{"formula": "anti-CdI2-type OTi₂", "case": "+1% uniaxial strain along [0001]", "experiment": "unstrained OTi2 (anti-CdI2 type, P-3m1): a = 2.959 Å (298 K); unstrained OTi2 (hexagonal, P-3m1): density = 5 g/cm³ (X-ray density)", "xc": "r²SCAN", "cell parameter a [Å]": 2.950, "c lattice constant [Å]": 4.868, "calculated density [g/cm^3]": 5.058, "mean NN distance [Å]": 2.151, "minimum first-shell coordination distance d_min of O [Å]": 2.151, "distance from O to its farthest first-shell neighbor [Å]": 2.151}
{"formula": "Ba₂CmSbO₆", "sg": "#148", "xc": "r²SCAN", "shortest Sb–O distance [Å]": 2.00, "minimum Cm–O interatomic distance [Å]": 2.31, "shortest Ba–O distance [Å]": 2.81}
{"formula": "IrLiO₆Si₂", "sg": "#146", "xc": "MACE-MPA-0 (machine-learned potential)", "remark": "without LO-TO splitting", "top zone-centre optical mode [cm^-1]": 788}
{"formula": "beta-K2SO4-type Ba₂O₄Si", "case": "As dopant on a Si site (AsSi)", "xc": "r2SCAN with HSE06 band edges", "zero-phonon transition energy for hole capture by the q = -1 defect [eV]": 3.73, "Franck–Condon relaxation energy on hole trapping by the -1 charge state [eV]": 1.47, "average phonon energy for hole capture in charge state -1 [meV]": 47, "Huang–Rhys factor (lower bound) for hole capture in the -1 charge state": 31.3, "classical barrier height E_b for nonradiative h⁺ capture at q = -1 [eV]": 0.87, "luminescence peak if a centre of charge -1 captures a hole radiatively [eV]": 2.26}